Calculated properties

r2SCAN meta-GGA gives Ta3NbOs4Ga2 (space group R-3m) a conventional cell volume (hexagonal axes) of 464.7 Å³, a number of formula units Z of 3 and a volume per atom of 15.49 Å³.

r2SCAN+rVV10 gives MgHgSe2 (space group P-4m2) a conventional cell volume of 109.6 Å³ and a number of formula units Z of 1.

r2SCAN meta-GGA predicts that Ca3Ti2VN6 (space group P21/m) has a conventional cell volume of 313.2 Å³, a number of atoms in the cell of 24 and a volume per atom of 13.05 Å³.

rev-vdW-DF2 gives Ga2 S4 Te1 (space group C2/m) a conventional cell volume of 326.8 Å³, a number of formula units Z of 2 and a volume per atom of 23.34 Å³.

r2SCAN+rVV10 gives Ba3 Si1 (space group Pnma) a conventional cell volume of 704.8 Å³, a number of atoms in the cell of 16 and a volume per atom of 44.05 Å³.

DFT-LDA gives half-Heusler HfNiSi a conventional cell volume (12 atoms) of 183.2 Å³.

r2SCAN+rVV10 gives TiSb2O5 (space group Imm2) a conventional cell volume (16 atoms) of 206.2 Å³.

r2SCAN meta-GGA predicts that rhombohedral PbZrO3 (space group R3c) has a conventional cell volume (hexagonal axes, Z = 6) of 437.1 Å³.

r2SCAN+rVV10 gives B1 Ba1 S3 (space group P1) a conventional cell volume of 250.4 Å³, a number of atoms in the cell of 10 and a volume per atom of 25.04 Å³.

r2SCAN+rVV10 predicts that C14H13NO5 (space group P-1) has a conventional cell volume of 597.3 Å³ and a number of formula units Z of 2.

GGA-PBE gives ordered Sn0.25Si0.75 (space group C2/m) a conventional cell volume (16 atoms) of 381.1 Å³ and a volume per atom of 23.82 Å³.

GGA-PBE gives Al2 C4 Ta3 Ti3 (space group P-3m1) a conventional cell volume of 157.2 Å³ and a number of formula units Z of 1.

GGA-PBEsol gives In5 Mn1 Pt6 (space group Immm) a conventional cell volume of 406.7 Å³, a number of formula units Z of 2 and a volume per atom of 16.94 Å³.

r2SCAN meta-GGA gives La3SnO (space group Imm2) a conventional cell volume of 283.1 Å³ and a number of formula units Z of 2.

r2SCAN meta-GGA gives Br2 Eu1 (space group Pnnm) a conventional cell volume of 223.7 Å³, a number of atoms in the cell of 6 and a volume per atom of 37.29 Å³.

PET-OMat-S (machine-learned potential) predicts that C1 Ge1 Si4 Sn2 (space group Pm) has a conventional cell volume of 171.5 Å³ and a number of atoms in the cell of 8.

DFT-LDA predicts that Si3 Sn5 (space group P1) has a conventional cell volume of 199.2 Å³ and a number of formula units Z of 1.

GFN1-xTB (tight binding) predicts that Pt2 S8 Sn1 W1 (space group C2/m) has a conventional cell volume (Z = 2) of 486.1 Å³.

MACE-MPA-0 (machine-learned potential) gives Pb5 Si3 (space group Pm) a conventional cell volume of 261.9 Å³ and a number of formula units Z of 1.

PET-OMat-S (machine-learned potential) predicts that Ge1 Ru4 Si3 (space group Pm) has a conventional cell volume of 111.8 Å³ and a number of formula units Z of 1.

r2SCAN+rVV10 predicts that Si2O3I2 (space group Ccc2) has a conventional cell volume (28 atoms) of 752.6 Å³.

r2SCAN meta-GGA gives Al3 Ge2 (space group P4132) a conventional cell volume (Z = 4) of 363.8 Å³.

GGA-PBEsol gives Ag1 Bi1 Te1 (space group C2/c) a conventional cell volume of 666.8 Å³, a number of formula units Z of 8 and a volume per atom of 27.78 Å³.

GGA-PBEsol gives Ag1 H2 Li1 Pt1 (space group C2/c) a conventional cell volume (20 atoms) of 214.1 Å³.